[r2SCAN] scandium phosphide (Sc3P2) (Pnma), (001) surface, terminated by Sc over Sc and P: electron work function = 3.53 eV
[r2SCAN+rVV10] mercury tin sulfide (HgSnS) (P21/m): density of states at the Fermi level with spin-orbit coupling = 0.05 per eV per atom
[r2SCAN] lanthanum nickel silicide (LaNi5Si3) (Cmcm) (remark: metallic, and in good metals electrons carry most of the heat): K/μ = 2.23, longitudinal sound velocity = 6.14 km s⁻¹, shear wave velocity = 3.25 km s⁻¹, average sound velocity = 3.63 km s⁻¹, Debye temperature T_D = 450 K, minimum lattice thermal conductivity κ_min = 1.2 W/m·K
[r2SCAN] Sr2Au3Zn4Bi intermetallic (P-4m2): imaginary part of the dielectric constant due to interband transitions at 0.5 eV = 89, imaginary part of the dielectric constant due to interband transitions at 0.75 eV = 47, imaginary part of the dielectric constant due to interband transitions at 1 eV = 38, imaginary part of the dielectric constant due to interband transitions at 1.25 eV = 27, imaginary part of the dielectric constant due to interband transitions at 1.5 eV = 24, imaginary part of the dielectric constant due to interband transitions at 2 eV = 17